- In substituting for Si at the C54-TiSi2(111)/Si(001) interface, 1.12 × 10¹⁴ atoms per square centimeter: HSE06 (remark: a nearly equal site gives another shift; an idealized interface; the same calculation in r2SCAN failed its lab check) segregation energy from bulk Si -1.33 eV, ΔE_seg from C54-TiSi2 -1.67 eV, partition energy between C54-TiSi2 and Si (E in C54-TiSi2 minus E in Si) 0.34 eV, Δφ_Bn, doped minus clean interface 0.14 eV
- N substituting for Ge at the NiGe(101)/Ge(111) interface, 0.9 × 10¹⁴ atoms per square centimeter: r2SCAN (remark: another sort of site lies lower; an idealized interface; this method failed its lab check) segregation energy from bulk Ge -2.11 eV, interface segregation energy with respect to a bulk-like site in NiGe -1.84 eV
- O-for-As or O-for-P substitution at the heterointerface of In0.5Ga0.5As on (001)-oriented InP, 1.43 × 10¹⁴ atoms per square centimeter: HSE06 interface segregation energy with respect to a bulk-like site in InP -0.03 eV, interface segregation energy with respect to a bulk-like site in In0.5Ga0.5As -0.19 eV, solute energy within In0.5Ga0.5As referenced to that within InP 0.16 eV
- fluorine interstitial defect at the interface formed by Si0.5Ge0.5 on the (111) face of silicon, 1.95 × 10¹⁴ atoms per square centimeter: HSE06 (remark: the alloy is an ordered stand-in) segregation energy from bulk Si -0.03 eV, interface segregation energy with respect to a bulk-like site in Si0.5Ge0.5 -0.01 eV, energy to move the dopant from the silicon interior to the Si0.5Ge0.5 interior -0.02 eV
- Al-for-Ge/Si substitution at the PtSi(110)/Si0.5Ge0.5(111) heterointerface, 1.25 × 10¹⁴ atoms per square centimeter: r2SCAN (remark: an idealized interface; this method failed its lab check) interface segregation energy with respect to a bulk-like site in Si0.5Ge0.5 -1.59 eV, interface segregation energy with respect to a bulk-like site in PtSi 0.09 eV, solute energy within PtSi referenced to that within Si0.5Ge0.5 -1.68 eV
- P in place of Ge or Si at the interface of Ti5Si3(0001) on Si0.5Ge0.5(111), 1.88×10¹⁴ per cm²: r2SCAN (remark: another sort of site lies lower; the contact is strongly strained; the reference site may not be converged; an idealized interface; this method failed its lab check) interface segregation energy with respect to a bulk-like site in Si0.5Ge0.5 -2.12 eV, interface segregation energy with respect to a bulk-like site in Ti5Si3 -0.76 eV, solute energy within Ti5Si3 referenced to that within Si0.5Ge0.5 -1.36 eV
- Cl as an interstitial at the interface of C54-TiSi2(311) on Si(111), 1.3×10¹⁴ per cm²: HSE06 (remark: another sort of site lies lower; the contact is strongly strained; an idealized interface; the same calculation in r2SCAN failed its lab check) segregation energy from bulk Si -1.82 eV, ΔE_seg from C54-TiSi2 -3.55 eV, partition energy between C54-TiSi2 and Si (E in C54-TiSi2 minus E in Si) 1.73 eV
- As in place of Si at the interface of PtSi(001) on Si(001), 0.84×10¹⁴ per cm²: r2SCAN (remark: a nearly equal site gives another shift; the reference site may not be converged; an idealized interface; this method failed its lab check) segregation energy from bulk Si -0.82 eV, interface segregation energy with respect to a bulk-like site in PtSi -1.74 eV, energy to move the dopant from the silicon interior to the PtSi interior 0.91 eV
- tungsten substitution for nickel at the NiSi2(110)/Si(110) interface, 0.8 × 10¹⁴ atoms per square centimeter: r2SCAN (remark: another sort of site lies lower; a nearly equal site gives another shift; an idealized interface; this method failed its lab check) interface segregation energy with respect to a bulk-like site in NiSi2 0.37 eV, Δφ_Bn, doped minus clean interface 0.05 eV
- As_Si substitutional impurity at the NiSi(001)∥Si(001) interface, 1.12 × 10¹⁴ atoms per square centimeter: HSE06 (remark: the contact is strongly strained; the reference site may not be converged; an idealized interface; the same calculation in r2SCAN failed its lab check) segregation energy from bulk Si -0.94 eV, interface segregation energy with respect to a bulk-like site in NiSi -1.08 eV, energy to move the dopant from the silicon interior to the NiSi interior 0.14 eV
- Cu as an interstitial at the interface of SiO2 on Si(001), graded model, 1.69×10¹⁴ per cm²: r2SCAN (remark: an idealized interface; this method failed its lab check) segregation energy from bulk Si 0.01 eV
- substitutional Be impurity (Ge or Si site) at the Si0.5Ge0.5-on-Si(001) interface, 1.69 × 10¹⁴ atoms per square centimeter: HSE06 (remark: the alloy is an ordered stand-in) segregation energy from bulk Si -0.57 eV, interface segregation energy with respect to a bulk-like site in Si0.5Ge0.5 0.12 eV, energy to move the dopant from the silicon interior to the Si0.5Ge0.5 interior -0.69 eV
- S_P substitutional defect at the interface between Au(001) and InP(001), 0.72 × 10¹⁴ atoms per square centimeter: r2SCAN (remark: the reference site may not be converged; an idealized interface; this method failed its lab check on Si and Ge) interface segregation energy with respect to a bulk-like site in InP -0.65 eV
- O_i at the NiSi2(111)/Si(111) interface, type B, 1.95 × 10¹⁴ atoms per square centimeter: r2SCAN (remark: an idealized interface; this method failed its lab check) segregation energy from bulk Si 0.11 eV, interface segregation energy with respect to a bulk-like site in NiSi2 -1.40 eV, energy to move the dopant from the silicon interior to the NiSi2 interior 1.51 eV, Δφ_Bn, doped minus clean interface -0.02 eV
- Zn replacing Ge or Si at the interface between Ge and the Si(001) substrate, 1.69 × 10¹⁴ atoms per square centimeter: HSE06 segregation energy from bulk Si -0.92 eV, segregation energy from bulk Ge 0.11 eV, partitioning energy (bulk Ge minus bulk Si) -1.04 eV
- substitutional Mg on the Al, Ga or In site at the In0.5Al0.5As/In0.5Ga0.5As(001) heterointerface, 1.44 × 10¹⁴ atoms per square centimeter: HSE06 interface segregation energy with respect to a bulk-like site in In0.5Ga0.5As 0.03 eV, interface segregation energy with respect to a bulk-like site in In0.5Al0.5As -0.11 eV, solute energy within In0.5Al0.5As referenced to that within In0.5Ga0.5As 0.14 eV
- substitutional P on the Si site at the C49-TiSi2(010)/Si(001) interface, 1.69 × 10¹⁴ atoms per square centimeter: r2SCAN (remark: the contact is strongly strained; the reference site may not be converged; an idealized interface; this method failed its lab check) segregation energy from bulk Si -1.68 eV, E_seg (bulk C49-TiSi2 → interface) -1.05 eV, redistribution energy of the dopant from bulk Si into bulk C49-TiSi2 -0.63 eV
- Nb dopant on the interfacial Ni site of the NiSi(010)/Si(001) contact, 1.69 × 10¹⁴ atoms per square centimeter: HSE06 (remark: a lone dopant may differ; an idealized interface; the same calculation in r2SCAN failed its lab check) interface segregation energy with respect to a bulk-like site in NiSi -1.08 eV, Δφ_Bn, doped minus clean interface 0.04 eV